{"compound": "Al2Sn", "space_group": "I4/mmm", "method": "rev-vdW-DF2", "remark": "doubtful: it relaxed to a cell whose proportions differ from the given one's by over 8%", "volume of the unit cell (6 atoms) [Å³]": 129.1}